Computed values

orthorhombic MoPtSi [Cmmm] | PBEsol+DMFT | Sommerfeld coefficient 4.326 mJ/(mol K²)
rhombohedral YBi$_{3}$Ru$_{4}$O$_{14}$ [R$\bar{3}$m] | r²SCAN | energy above the hull (EAH) 8 meV per atom | cohesive energy of the solid 4.98 eV/atom | D(E$_{F}$) 0.26 per eV per atom | γ$_{band}$ 13.4 mJ/(mol K²) | density 8.20 g/cc | ΔE$_{f}$ with SOC -1.469 eV/atom
tetragonal LaRhP [I4$_{1}$md] | PBEsol+DMFT | Sommerfeld coefficient 3.900 mJ/(mol K²)
co-substituted Pd$_{5}$Al$_{3}$ (Co on 2/20 Pd sites, Sn on 1/12 Al sites) | r²SCAN | relative formation volume -7.21 % | formation enthalpy -0.756 eV/atom | energy above competing phases 0.044 eV/atom
C54 titanium disilicide (TiSi2), (001) plane strained biaxially by -3.6%, remaining dimensions unchanged | PBEsol+DMFT | Sommerfeld coefficient 2.754 mJ/(mol K²); vs observed: unstrained TiSi2 (face-centred orthorhombic, Fddd): Sommerfeld coefficient = 3.36 mJ/(mol K²) (single crystal, low-temperature heat capacity)
La4GaGe2 [I-42d] | r²SCAN | energy above the hull (EAH) 54 meV per atom | cohesive energy of the solid 4.56 eV/atom | D(E$_{F}$) 1.02 per eV per atom | γ$_{band}$ 16.80 mJ/(mol K²) | density 6.18 g/cc
monoclinic Sc$_{5}$Cu [C2/m] | r²SCAN | energy above the hull (EAH) 75 meV per atom | cohesive energy of the solid 4.03 eV/atom | D(E$_{F}$) 0.98 per eV per atom | γ$_{band}$ 13.86 mJ/(mol K²) | density 3.56 g/cc
Ca2ZrTiSi2O10 [P-1] | r²SCAN | C$_{v}$(50 K) 32 J/(mol K) | C$_{v}$(100 K) 106 J/(mol K) | C$_{v}$(200 K) 218 J/(mol K) | C$_{v}$(298 K) 282 J/(mol K) | C$_{v}$(600 K) 358 J/(mol K) | C$_{v}$(1000 K) 382 J/(mol K)
trigonal Ba$_{3}$PdSn$_{2}$O$_{9}$ [P$\bar{3}$m1] | r²SCAN | C$_{v}$(50 K) 63 J/(mol K) | C$_{v}$(100 K) 165 J/(mol K) | C$_{v}$(200 K) 268 J/(mol K) | C$_{v}$(298 K) 314 J/(mol K) | C$_{v}$(600 K) 356 J/(mol K) | C$_{v}$(1000 K) 368 J/(mol K)
rhombohedral NiB$_{4}$ [R$\bar{3}$m], (0001) in-plane biaxial strain of -1% | PBEsol+DMFT | Sommerfeld coefficient 1.855 mJ/(mol K²)
orthorhombic La$_{8}$YIn$_{2}$ [Immm] | r²SCAN | energy above the hull (EAH) 86 meV per atom | cohesive energy of the solid 3.87 eV/atom | D(E$_{F}$) 1.12 per eV per atom | γ$_{band}$ 29.0 mJ/(mol K²) | density 6.13 g/cc
tetragonal Pd$_{2}$Au [I4/mmm] | PBEsol+DMFT | Sommerfeld coefficient 9.483 mJ/(mol K²)
δ-Al$_{3}$Ni$_{2}$ | PBEsol+DMFT | Sommerfeld coefficient 3.360 mJ/(mol K²)
trigonal Nb$_{3}$SBr$_{7}$ [P3m1] | r2SCAN+rVV10 | C$_{v}$(50 K) 85 J/(mol K) | C$_{v}$(100 K) 173 J/(mol K) | C$_{v}$(200 K) 238 J/(mol K) | C$_{v}$(298 K) 256 J/(mol K) | C$_{v}$(600 K) 270 J/(mol K) | C$_{v}$(1000 K) 273 J/(mol K)
amorphous Al59Zr41 oxide | r2SCAN+rVV10 (remark: a learned potential made the glass) | lattice vibrational entropy at room temperature 1.86 k_B per atom | zero-point vibrational energy 80.8 meV per atom
hexagonal V$_{2}$AlB$_{6}$ [P6/mmm] | r2SCAN, harmonic, at constant volume | constant-volume heat capacity at 298 K (r2SCAN, harmonic approximation) 133.2 J/(mol K)